Calculations on monoclinic In2Te3 [Cc] with r2SCAN + spin-orbit coupling (remark: The undoped crystal's own electrons and holes change the coefficient by 10 μV/K or more up to 10¹⁸ per cm³ at 900 K, and the second set's often at heavier doping and lower temperature too. Those values hang on the gap, and on giving electrons and holes the same relaxation time. r2SCAN usually makes a gap too narrow. HSE06 gives these bands a gap of 1.03 eV) yield a undoped conductivity over relaxation time (best conducting, 600 K) of 0.0023 ×10¹⁸ per Ω m s, a undoped conductivity over relaxation time (best conducting, 900 K) of 0.047 ×10¹⁸ per Ω m s, a undoped conductivity over relaxation time (second, 600 K) of 0.0017 ×10¹⁸ per Ω m s, a undoped conductivity over relaxation time (second, 900 K) of 0.037 ×10¹⁸ per Ω m s, a undoped conductivity over relaxation time (third, 600 K) of 0.0015 ×10¹⁸ per Ω m s and a undoped conductivity over relaxation time (third, 900 K) of 0.034 ×10¹⁸ per Ω m s.